Formula & Symmetry & Theory & Remark & Result \\
\hline
Na2Lu2FeO5 & C2/m & r2SCAN+U & - & volume of the unit cell 517.6 Å³; number of atoms in the cell 40 \\
LaAlO & P4/nmm & r2SCAN meta-GGA & - & volume of the unit cell 138.7 Å³; number of formula units Z 2 \\
Ruddlesden-Popper distrontium titanate & - & vdW-DF-C09 & - & volume of the unit cell (14 atoms) 187.6 Å³ \\
CsCuSiS$_{3}$ & P2$_{1}$, no. 4 & r2SCAN+rVV10 & - & volume of the unit cell (12 atoms) 312.4 Å³ \\
monoclinic chromous sulfide & - & HSE06 hybrid DFT & - & volume of the unit cell (8 atoms) 139.4 Å³; volume per atom 17.42 Å³ \\
ScNaSn & F$\bar{4}$3m, no. 216 & DFT (PBEsol) & - & volume of the unit cell (Z = 4) 299.1 Å³; volume per atom 24.93 Å³ \\
AlBNP & P$\bar{6}$m2, no. 187 & rev-vdW-DF2 & - & volume of the unit cell 62.51 Å³; number of formula units Z 1 \\
TiNbSi$_{4}$ & F222, no. 22 & MACE-MPA-0 (machine-learned potential) & - & volume of the unit cell (Z = 4) 347.9 Å³ \\
Nb$_{4}$Mo$_{10}$P$_{7}$S$_{14}$ & P6$_{3}$, no. 173 & r2SCAN+rVV10 & - & volume of the unit cell 1196 Å³; number of formula units Z 2 \\
Ho$_{2}$Ti$_{2}$Mn$_{4}$Si$_{7}$ & I4/mmm, no. 139 & DFT (PBE) & - & volume of the unit cell 888.6 Å³; number of atoms in the cell 60; volume per atom 14.81 Å³ \\
LiGd$_{2}$Si$_{3}$ & P6/mmm, no. 191 & PBE+U & - & volume of the unit cell 236.8 Å³; number of formula units Z 2 \\
Ba2CuTeO6 & C2/m & r2SCAN meta-GGA & - & volume of the unit cell (40 atoms) 568.4 Å³ \\
L12 Pt$_{3}$Pb & - & optB88-vdW & - & volume of the unit cell 71.48 Å³; number of atoms in the cell 4 \\
Ba3NiOs2O9 & P-3m1 & r2SCAN+U & - & volume of the unit cell (Z = 1) 196.2 Å³ \\
BaAu$_{2}$HfSe$_{3}$S & P1, no. 1 & MACE-MPA-0 (machine-learned potential) & doubtful: it relaxed to a cell whose proportions differ from the given one's by over 8% & volume of the unit cell (8 atoms) 241.0 Å³ \\
tetragonal sodium metaniobate & P4/mbm, no. 127 & PET-OMAD-S (machine-learned potential) & - & volume of the unit cell 118.8 Å³; number of atoms in the cell 10 \\